Computed values

Crystal; Space group; Method; Remark; Energy of formation [eV per atom]
AuAg4; I4/mmm; LDA; doubtful: it includes the strain energy of another functional's geometry; 0.0
C6H8N2O2Te; P21/c, #14; rVV10; -; -0.2